Calculated properties

formula  symmetry  case  functional  result
Mn2Co3Si  #65  (132) slab  r²SCAN  workfunction 4.5 eV
TiCoZnAl  #216  -  r²SCAN  absorption cross section per unit volume of a small sphere in water from 400 to 700 nm 12 μm²/μm³; absorption cross section per unit volume of a small sphere in water from 700 to 1350 nm 3.2 μm²/μm³